First-principles data

At the r2SCAN level, NpAm4O10 (I4/mmm) shows an electrons per atom (filled shells, Np 6d) of 1.4, a band centre from the Fermi level (filled shells, Np 6d) of -4.74 eV, an electrons per atom (filled shells, Np 5f) of 3.7, a band centre from the Fermi level (filled shells, Np 5f) of -1.31 eV, an electrons per atom (filled shells, Am 6d) of 1.2 and a band centre from the Fermi level (filled shells, Am 6d) of -4.33 eV. At the r2SCAN+rVV10 level, Cu2TaSe4 (P-42m) shows an electrons per atom (filled shells, Cu 3d) of 9.6, a band centre from the Fermi level (filled shells, Cu 3d) of -2.42 eV, an electrons per atom (filled shells, Ta 5d) of 3.9, an electrons per atom (filled shells, Se 4p) of 4.5 and a band centre from the Fermi level (filled shells, Se 4p) of -2.76 eV. At the r2SCAN level, Ba3Au2 (R-3c) shows an electrons per atom (filled shells, Ba 5p) of 6.0, a band centre from the Fermi level (filled shells, Ba 5p) of -14.50 eV, an electrons per atom (filled shells, Au 5d) of 9.9 and a band centre from the Fermi level (filled shells, Au 5d) of -4.77 eV. At the r2SCAN level, La3Mg (P4/mmm) shows an electrons per atom (filled shells, La 5d) of 2.5, a band centre from the Fermi level (filled shells, La 5d) of -0.86 eV, an electrons per atom (filled shells, La 4f) of 0.1 and a band centre from the Fermi level (filled shells, La 4f) of -0.53 eV. At the r2SCAN+rVV10 level, AgScSnTe3 (Cmcm) shows an electrons per atom (filled shells, Sn 5p) of 1.8, an electrons per atom (filled shells, Te 5s) of 1.8, a band centre from the valence band top (filled shells, Te 5s) of -11.30 eV, an electrons per atom (filled shells, Te 5p) of 4.6 and a band centre from the valence band top (filled shells, Te 5p) of -2.70 eV. At the r2SCAN+rVV10 level, RbAgIBr6 (Imm2) shows an electrons per atom (filled shells, Rb 4p) of 6.0, a band centre from the valence band top (filled shells, Rb 4p) of -9.63 eV, an electrons per atom (filled shells, Ag 4d) of 9.6, a band centre from the valence band top (filled shells, Ag 4d) of -3.69 eV, an electrons per atom (filled shells, I 5p) of 4.2 and an electrons per atom (filled shells, Br 4p) of 5.4. According to r2SCAN, LaNiCuSn2 (P4/nmm) has an electrons per atom (filled shells, La 5d) of 2.3, a band centre from the Fermi level (filled shells, La 5d) of -2.35 eV, an electrons per atom (filled shells, La 4f) of 0.2, a band centre from the Fermi level (filled shells, La 4f) of -1.58 eV, an electrons per atom (filled shells, Ni 3d) of 8.9 and a band centre from the Fermi level (filled shells, Ni 3d) of -1.87 eV. At the r2SCAN level, SrCu4As2 (R-3m) shows an electrons per atom (filled shells, Cu 3d) of 9.8, a band centre from the Fermi level (filled shells, Cu 3d) of -3.19 eV, an electrons per atom (filled shells, As 4s) of 1.7, a band centre from the Fermi level (filled shells, As 4s) of -11.67 eV, an electrons per atom (filled shells, As 4p) of 4.4 and a band centre from the Fermi level (filled shells, As 4p) of -3.76 eV.